## YCrB4 in Pbam
r2SCAN+rVV10 results
unit cell volume (24 atoms): 235.0 Å³
volume per atom: 9.790 Å³